| formula | symmetry | functional | cell volume V (hexagonal axes) [Å³] | number of formula units Z | volume per atom [Å³] |
|---|---|---|---|---|---|
| rhombohedral MnCoRb2Cl6 | R-3m | r2SCAN+U | 745.5 | 3 | 24.85 |